Computed values

1. BaBe₂(BO₃)₂ in #70, 600 K: r2SCAN κL along a 2.1 W/mK, κL,b 2.0 W/mK, lattice part of the thermal conductivity along c 3.9 W/mK
2. mariinskite (beryllium chromite), 600 K: r²SCAN+U κ_lat 19 W/mK, lattice thermal conductivity κ_pure of isotopically pure material 19 W/mK, lattice thermal conductivity including grain-boundary scattering (100 nm grains) 12 W/mK, phononic thermal diffusivity 4.8 mm²/s, constant-volume heat capacity 4.04 MJ/(m³ K), heat-capacity-weighted relative anharmonic linewidth (% of phonon frequency) 1.1
3. Na₃GaB₄O₉ in #11, 300 K: r2SCAN κ_lat 3.0 W/mK, lattice thermal conductivity κ_pure of isotopically pure material 3.1 W/mK, lattice thermal conductivity including grain-boundary scattering (100 nm grains) 2.3 W/mK, phononic thermal diffusivity 1.3 mm²/s, constant-volume heat capacity 2.37 MJ/(m³ K), heat-capacity-weighted relative anharmonic linewidth (% of phonon frequency) 2.4
4. Zn₂GeSe₄ in #121, 300 K: r2SCAN κ_lat 6.8 W/mK, lattice thermal conductivity κ_pure of isotopically pure material 7.1 W/mK, lattice thermal conductivity including grain-boundary scattering (100 nm grains) 3.5 W/mK, phononic thermal diffusivity 4.3 mm²/s, constant-volume heat capacity 1.60 MJ/(m³ K), heat-capacity-weighted relative anharmonic linewidth (% of phonon frequency) 0.95